Simulation summary

- AlB2-type TiB2 (P6/mmm, hexagonal): DFT-PBEsol unit cell volume (3 atoms) 25.17 Å³
- Y2AuZn (Pm): DFT-PBEsol cell volume V 90.73 Å³, number of formula units Z 1
- FePtNi intermetallic (P3m1, trigonal): MACE-MPA-0 (machine-learned potential) unit-cell volume (3 atoms) 39.72 Å³, volume per atom 13.24 Å³
- potassium thallium bromide (KTlBr2) (P-3m1, trigonal): RPBE unit cell volume (4 atoms) 169.3 Å³
- PbHg5S2Te4 (P3m1): DFT-r2SCAN volume of the unit cell 406.3 Å³, number of atoms in the cell 12
- La2NiPd intermetallic (P4/mmm, tetragonal): mBEEF unit cell volume (4 atoms) 91.93 Å³
- OsO2Cl2 (Fmmm, orthorhombic): rev-vdW-DF2 (remark: doubtful: it relaxed to a cell whose proportions differ from the given one's by over 8%) unit cell volume 382.6 Å³, number of atoms in the cell 20, volume per atom 19.13 Å³
- Hf4TiCr intermetallic (Amm2, orthorhombic): PET-OMat-S (machine-learned potential) unit-cell volume (Z = 2) 236.3 Å³, volume per atom 19.69 Å³
- C20H15OPS2 (P-1, triclinic): r2SCAN+rVV10 unit cell volume (Z = 2) 815.1 Å³
- CaGa2P2 (P63/mmc): DFT-HSE06 unit-cell volume 210.8 Å³, number of formula units Z 2, volume per atom 21.08 Å³
- La4Cu2O (I4/mmm): r2SCAN+rVV10 cell volume V (Z = 2) 352.2 Å³
- AlB3N2P2 (Cm, monoclinic): GFN1-xTB (tight binding) volume of the unit cell (Z = 2) 167.8 Å³, volume per atom 10.49 Å³
- Hf5MnCo4 intermetallic (P4/mmm, tetragonal): DFT-HSE06 cell volume (10 atoms) 162.9 Å³, volume per atom 16.29 Å³
- Fe2PtNi intermetallic (I-4m2, tetragonal): PET-OMat-S (machine-learned potential) unit cell volume (8 atoms) 101.5 Å³, volume per atom 12.68 Å³
- La5RuPb2 intermetallic (Pbam, orthorhombic): r2SCAN+rVV10 unit-cell volume 509.8 Å³, number of formula units Z 2
- CoNi3Si8 (P4/mmm): GFN1-xTB (tight binding) cell volume (Z = 1) 174.9 Å³, volume per atom 14.57 Å³
- hafnium zirconium niobium oxide (HfZr2NbO8) (P-4m2, tetragonal): DFT-PBEsol unit-cell volume 129.9 Å³, number of formula units Z 1
- CTe2 (P-3m1): rev-vdW-DF2 unit cell volume 62.64 Å³, number of formula units Z 1, volume per atom 20.88 Å³
- silver scandium oxide (AgScO2) (R-3m, rhombohedral): DFT-r2SCAN cell volume V (hexagonal axes) 150.4 Å³, number of formula units Z 3, volume per atom 12.53 Å³
- lithium chromium molybdenum fluoride (LiCrMoF6) (C2/c, monoclinic): DFT-PBE volume of the conventional unit cell (Z = 4) 449.3 Å³
- barium vanadium oxide (Ba4V2O7) (P2_1/c, monoclinic): PBE+U unit cell volume 450.6 Å³, number of formula units Z 2
- cesium niobium rhodium arsenide (CsNbRh5As2) (P4/mmm, tetragonal): DFT-PBE unit-cell volume (Z = 1) 180.2 Å³, volume per atom 20.02 Å³
- TiV2N (P4/nmm): DFT-HSE06 unit cell volume 91.44 Å³, number of formula units Z 2
- Li7Sn intermetallic (R-3m, rhombohedral): DFT-PBE unit-cell volume (hexagonal axes, 48 atoms) 901.9 Å³